Computed values

crystal & space group & functional & heat capacity C$_v$ at 50 K [J/(mol K)] & heat capacity C$_v$ at 100 K [J/(mol K)] & heat capacity C$_v$ at 200 K [J/(mol K)] & heat capacity C$_v$ at 298 K [J/(mol K)] & heat capacity C$_v$ at 600 K [J/(mol K)] & heat capacity C$_v$ at 1000 K [J/(mol K)] \\
\hline
Ca$_2$PI & R-3m, #166 & r²SCAN+rVV10 & 33.2 & 64.8 & 87.6 & 94.0 & 98.4 & 99.2 \\